## rhombohedral titanium(IV) sulfide (space group R-3m, No. 166)
HSE06 hybrid DFT results
electronic permittivity: 11.2
refractive index: 3.35
birefringence: 1.520
reflectance below the gap: 0.292
electronic polarisability: 11.0 Å³ per formula unit
experimental value: TiS2 (P-3m1): electronic permittivity 13.7 (in the basal plane, infrared reflectivity), refractive index 3.79 (at 589 nm, only one index listed)

## (NH4)2C2O4·H2O (space group P21212)
HSE06 hybrid DFT results
calculated least direct gap: 5.08 eV
calculated band gap with spin-orbit coupling: 5.08 eV

## MoSeS (space group P-6m2), electrons
r2SCAN with spin–orbit coupling results
remark: The undoped crystal's own electrons and holes change the coefficient by 10 μV/K or more up to 10¹⁸ per cm³ at 600 K and up to 10¹⁹ at 900 K, and the second set's often at heavier doping and lower temperature too. Those values hang on the gap, and on giving electrons and holes the same relaxation time. r2SCAN usually makes a gap too narrow. HSE06 gives these bands a gap of 0.97 eV
Seebeck coefficient at 600 K (doping 1e+18 per cm³): -550 μV/K
Seebeck coefficient at 600 K (doping 1e+19 per cm³): -397 μV/K
Seebeck coefficient at 600 K (doping 1e+20 per cm³): -200 μV/K
Seebeck coefficient at 600 K (doping 1e+21 per cm³): -56 μV/K

## monoclinic Pd5Ag2Bi2 (space group C2/m, No. 12)
r2SCAN meta-GGA results
states at the Fermi level: 0.56 per eV per atom

## trigonal Y2ScN3 (space group P-3m1, No. 164)
derived from AMSET without the carriers' screening of phonons (r2SCAN's bands fitted to HSE06's, with spin-orbit coupling), and from the phonons' Boltzmann equation (r2SCAN) results
peak figure of merit with holes at 600 K for the lattice scaled from 300 K: 0.126

## (10-10)-oriented hexagonal Y2AgAlO5 surface (space group P-6m2, No. 187)
r2SCAN meta-GGA results
remark: may be polar
surface energy: 1.05 J/m2

## monoclinic Mg2CdSe3 (space group Cc, No. 9)
G0W0@r2SCAN (with r2SCAN's spin-orbit coupling added) results
calculated least direct gap by G0W0 with spin-orbit coupling: 3.40 eV
calculated excess of the least direct gap over the band gap by G0W0 with spin-orbit coupling: 0.00 eV

## (001)-oriented monoclinic TcSbO2F8 surface (space group P2_1/c, No. 14), half a layer of F termination above half a layer of F, O, F and TcF2, from the bulk band edges
HSE06 hybrid DFT results
surface electron affinity: 6.39 eV